Computed values

Compound	Symmetry	Case	Functional	Result
Dy2VO5	Pnma	-	a learned potential, harmonic, on a structure that the potential relaxed and DFT didn't	upper-to-lower edge frequency ratio of the lowest phonon band gap (machine-learning potential, 1 if no gap) 1.03; zero-point energy from a machine-learned potential 64.9 meV atom⁻¹; vibrational contribution to the entropy at T = 298 K (ML potential) 160.8 J/(mol K)
La$_{2}$NNi	Cmcm, No. 63	-	a learned potential, harmonic, on a structure that the potential relaxed and DFT didn't	upper-to-lower edge frequency ratio of the lowest phonon band gap (machine-learning potential, 1 if no gap) 1.07; zero-point energy from a machine-learned potential 29.9 meV atom⁻¹; vibrational contribution to the entropy at T = 298 K (ML potential) 141.6 J/(mol K)
ZrB8	Cm	-	PET-MAD, harmonic, on a structure that the potential relaxed and DFT didn't	upper-to-lower edge frequency ratio of the lowest phonon band gap (machine-learning potential, 1 if no gap) 1.05; zero-point energy from a machine-learned potential 112.5 meV atom⁻¹; vibrational contribution to the entropy at T = 298 K (ML potential) 88.2 J/(mol K)
NbNi$_{3}$P$_{3}$	Pbam, No. 55	-	PET-MAD, harmonic, on a structure that the potential relaxed and DFT didn't	upper-to-lower edge frequency ratio of the lowest phonon band gap (machine-learning potential, 1 if no gap) 1; zero-point energy from a machine-learned potential 45.4 meV atom⁻¹; vibrational contribution to the entropy at T = 298 K (ML potential) 173.6 J/(mol K)
LaNbSn$_{2}$	Cmcm, No. 63	-	PET-MAD, harmonic, on a structure that the potential relaxed and DFT didn't	upper-to-lower edge frequency ratio of the lowest phonon band gap (machine-learning potential, 1 if no gap) 1.05; zero-point energy from a machine-learned potential 20.1 meV atom⁻¹; vibrational contribution to the entropy at T = 298 K (ML potential) 176.8 J/(mol K)
Cu$_{2}$SnTaTe$_{5}$	P2, No. 3	-	PET-MAD, harmonic, on a structure that the potential relaxed and DFT didn't	upper-to-lower edge frequency ratio of the lowest phonon band gap (machine-learning potential, 1 if no gap) 1.04; zero-point energy from a machine-learned potential 20.4 meV atom⁻¹; vibrational contribution to the entropy at T = 298 K (ML potential) 401.4 J/(mol K)
AgGeSiTe$_{4}$	P2/c, No. 13	-	PET-MAD, harmonic, on a structure that the potential relaxed and DFT didn't	upper-to-lower edge frequency ratio of the lowest phonon band gap (machine-learning potential, 1 if no gap) 1.31; zero-point energy from a machine-learned potential 25.3 meV atom⁻¹; vibrational contribution to the entropy at T = 298 K (ML potential) 302.4 J/(mol K)
MgWAg2	P4/nmm	-	PET-MAD, harmonic, on a structure that the potential relaxed and DFT didn't	upper-to-lower edge frequency ratio of the lowest phonon band gap (machine-learning potential, 1 if no gap) 1; zero-point energy from a machine-learned potential 26.1 meV atom⁻¹; vibrational contribution to the entropy at T = 298 K (ML potential) 153.6 J/(mol K)
CuIn$_{5}$Sr	Cmmm, No. 65	-	PET-MAD, harmonic, on a structure that the potential relaxed and DFT didn't	upper-to-lower edge frequency ratio of the lowest phonon band gap (machine-learning potential, 1 if no gap) 1.09; zero-point energy from a machine-learned potential 18.6 meV atom⁻¹; vibrational contribution to the entropy at T = 298 K (ML potential) 322.0 J/(mol K)
Al$_{15}$FeMg$_{8}$O$_{32}$	R$\bar{3}$m, No. 166	-	a learned potential, harmonic, on a structure that the potential relaxed and DFT didn't	upper-to-lower edge frequency ratio of the lowest phonon band gap (machine-learning potential, 1 if no gap) 1; zero-point energy from a machine-learned potential 88.4 meV atom⁻¹; vibrational contribution to the entropy at T = 298 K (ML potential) 633 J/(mol K)
As$_{16}$Cd$_{12}$Mg$_{5}$Sr$_{7}$	C2/m, No. 12	element: Mg	a learned potential, harmonic, on a structure that the potential relaxed and DFT didn't	upper-to-lower edge frequency ratio of the lowest phonon band gap (machine-learning potential, 1 if no gap) 1.07; zero-point energy from a machine-learned potential 25.0 meV atom⁻¹; vibrational contribution to the entropy at T = 298 K (ML potential) 1560 J/(mol K); centroid of the Mg partial VDOS from a machine-learned force field (MLFF) 195 1/cm; rms displacement of Mg along one axis at 298 K from a machine-learned potential 0.159 angstrom
RhNb7S16	Pmma	-	a learned potential, harmonic, on a structure that the potential relaxed and DFT didn't	upper-to-lower edge frequency ratio of the lowest phonon band gap (machine-learning potential, 1 if no gap) 1.06; zero-point energy from a machine-learned potential 47.6 meV atom⁻¹; vibrational contribution to the entropy at T = 298 K (ML potential) 583 J/(mol K)